First-principles data

Crystal & Symmetry & Method & Remark & Total spin moment [μB/formula unit] \\
\hline
B$_3$Gd$_2$LiO$_{10}$Si & Pc & DFT (r2SCAN) & - & 0.00 \\
AlCrO$_6$Ta & P4$_2$nm & DFT (r2SCAN) & - & 2.00 \\
NiPd & Pm-3m & DFT-LDA & - & 0.00 \\
Au$_3$Fe$_6$IrRh$_2$ & C2/m & optB86b-vdW & another spin order may be lower & 20.00 \\